Simulation summary

With MACE-MPA-0 (machine-learned potential), we obtain for Si6C5Ge (Pmm2) a conventional cell volume (Z = 1) of 142.1 Å³.